Simulation summary

Formula & Symmetry & Functional & Density of states at the Fermi level [per eV per atom] \\
\hline
CuAuSb & F-43m & r2SCAN meta-GGA & 0.36 \\
Zr2Nb2Rh & I4/mmm & r2SCAN meta-GGA & 0.97 \\
Er5Ni3Al3Ge4 & Pmmn & r2SCAN meta-GGA & 0.21 \\
V12AlSn2Sb & Pmmm & r2SCAN meta-GGA & 1.11 \\
Eu2Co(SO4)2(TeO3)2 & P-1 & r²SCAN+U & 0.34 \\
Y2AgGa9 & P4/mmm & r2SCAN meta-GGA & 0.26 \\
Zr6AlP2 & P-62m & r2SCAN meta-GGA & 0.27 \\
LaAuSb & P3m1 & r²SCAN+rVV10 & 0.58 \\
Y5BiSb4 & R-3m & r²SCAN+rVV10 & 0.12 \\
Sc2Bi & I4/mmm & r2SCAN meta-GGA & 0.70 \\
TiTaCAs & P-6m2 & r2SCAN meta-GGA & 0.21 \\